Calculated properties

Crystal  Symmetry  Theory  Calculated E_gap [eV]
ReRuOs  P21/m  r2SCAN meta-GGA  0.00